{"compound": "AgInGeSe4", "space_group": "I-4", "method": "r2SCAN", "remark": "signs depend on the cell's orientation", "d14 (SHG) [pm/V]": 61.0, "d31 (SHG) [pm/V]": -39.2}
{"compound": "TiAg4S4", "space_group": "I-42m, #121", "method": "r2SCAN", "remark": "signs depend on the cell's orientation", "d14 (SHG) [pm/V]": 50.4}
{"compound": "CoLaSeO6", "space_group": "P312, #149", "method": "r2SCAN", "remark": "signs depend on the cell's orientation", "d22 (SHG) [pm/V]": 3.40}
{"compound": "KNaTeO3·3H2O", "space_group": "P31c, #159", "method": "r2SCAN", "remark": "signs depend on the cell's orientation", "d33 (SHG) [pm/V]": -0.74, "d31 (SHG) [pm/V]": -0.15, "d11 (SHG) [pm/V]": 0.05}
{"compound": "Nb2Co2AlSb", "space_group": "I-42d", "method": "r2SCAN", "remark": "signs depend on the cell's orientation", "d14 (SHG) [pm/V]": -128}
{"compound": "SrGa2O4", "space_group": "P21", "method": "r2SCAN", "remark": "signs depend on the cell's orientation", "d23 (SHG) [pm/V]": 0.64, "d22 (SHG) [pm/V]": -0.45, "d14 (SHG) [pm/V]": -0.21, "d16 (SHG) [pm/V]": 0.09}
{"compound": "kurgantaite (SrCaB5O9Cl·H2O)", "method": "r2SCAN", "remark": "signs depend on the cell's orientation", "d32 (SHG) [pm/V]": -0.39, "d16 (SHG) [pm/V]": -0.33, "d23 (SHG) [pm/V]": -0.14, "d14 (SHG) [pm/V]": 0.09}
{"compound": "ZnGa2TeS3", "space_group": "P1", "method": "r2SCAN", "remark": "signs depend on the cell's orientation", "d14 (SHG) [pm/V]": -29.0, "d11 (SHG) [pm/V]": -11.1, "d13 (SHG) [pm/V]": -9.76, "d22 (SHG) [pm/V]": -4.61, "d32 (SHG) [pm/V]": -3.83, "d16 (SHG) [pm/V]": -3.63}
{"compound": "half-Heusler VCoSn", "space_group": "F-43m", "method": "r2SCAN", "remark": "signs depend on the cell's orientation", "d14 (SHG) [pm/V]": 215}
{"compound": "Sr2C3", "space_group": "Fdd2, #43", "method": "r2SCAN", "remark": "signs depend on the cell's orientation", "d32 (SHG) [pm/V]": -20.8, "d33 (SHG) [pm/V]": -18.8, "d31 (SHG) [pm/V]": -6.22}
{"compound": "GaZnON", "space_group": "Pmc21, #26", "method": "r2SCAN", "remark": "signs depend on the cell's orientation", "d31 (SHG) [pm/V]": -16.5, "d33 (SHG) [pm/V]": -6.43, "d32 (SHG) [pm/V]": -2.64}
{"compound": "BiCa4AsO", "space_group": "I4mm, #107", "method": "r2SCAN", "remark": "signs depend on the cell's orientation", "d33 (SHG) [pm/V]": 7.33, "d31 (SHG) [pm/V]": -3.93}
{"compound": "WMo2Se4S2", "space_group": "P3m1", "method": "r2SCAN", "remark": "signs depend on the cell's orientation", "d22 (SHG) [pm/V]": -12.7, "d33 (SHG) [pm/V]": 5.71, "d31 (SHG) [pm/V]": -2.34}
{"compound": "hexagonal Ga2S3", "space_group": "P61", "method": "r2SCAN", "remark": "signs depend on the cell's orientation", "d33 (SHG) [pm/V]": -19.4, "d31 (SHG) [pm/V]": 6.77}
{"compound": "BaSiB2Se6", "space_group": "P1", "method": "r2SCAN", "remark": "signs depend on the cell's orientation", "d12 (SHG) [pm/V]": -5.00, "d32 (SHG) [pm/V]": 3.65, "d23 (SHG) [pm/V]": 3.62, "d14 (SHG) [pm/V]": 3.15}
{"compound": "BaN2H14B2", "space_group": "Pnc2, #30", "method": "r2SCAN", "remark": "signs depend on the cell's orientation", "d33 (SHG) [pm/V]": -0.17, "d31 (SHG) [pm/V]": -0.12, "d32 (SHG) [pm/V]": -0.06}